DFT results

With WC, we obtain for AgCo (space group P4/mmm) a cell volume V (2 atoms) of 27.60 Å³ and a volume per atom of 13.80 Å³. Calculations on W2Be2C3 (space group P63/mmc) with DFT-r2SCAN yield a conventional cell volume (Z = 4) of 245.0 Å³. Calculations on PdNiF6 (space group R-3) with DFT-r2SCAN yield a unit-cell volume (hexagonal axes, 24 atoms) of 279.3 Å³. With GFN1-xTB (tight binding), we obtain for Pb$_{2}$SeTe (space group R$\bar{3}$m) a unit cell volume (hexagonal axes) of 335.1 Å³, a number of formula units Z of 3 and a volume per atom of 27.93 Å³. With PET-OMAD-S (machine-learned potential), we obtain for In$_{3}$Li (space group Pm$\bar{3}$m) a unit cell volume of 89.50 Å³ and a number of atoms in the cell of 4. With DFT-PBEsol, we obtain for Fe2PdPt3Ni2 (space group Pmmm) a unit-cell volume of 105.0 Å³ and a number of formula units Z of 1. Calculations on Pd$_{3}$Ni$_{3}$GeSi$_{5}$ (space group P4mm) with DFT-r2SCAN yield a volume of the conventional unit cell (Z = 1) of 157.0 Å³. Calculations on TiMoSi (space group P-62m) with DFT-r2SCAN yield a volume of the unit cell (9 atoms) of 135.0 Å³. With DFT-HSE06, we obtain for AlGaP$_{2}$Te$_{6}$Se$_{2}$ (space group P1) a conventional cell volume (12 atoms) of 389.8 Å³. Calculations on HfTa$_{2}$VC$_{3}$ (space group R3m) with SevenNet-l3i5 (machine-learned potential) yield a unit cell volume (hexagonal axes) of 260.3 Å³ and a number of formula units Z of 3. With DFT-PBEsol, we obtain for HgIn$_{2}$PbCl$_{4}$ (space group C2/m) (remark: doubtful: it relaxed to a cell whose proportions differ from the given one's by over 8%) a volume of the unit cell of 453.4 Å³ and a number of formula units Z of 2. Calculations on ZrAuCuZn (space group F$\bar{4}$3m) with r²SCAN+SOC yield a volume of the conventional unit cell (Z = 4) of 260.2 Å³.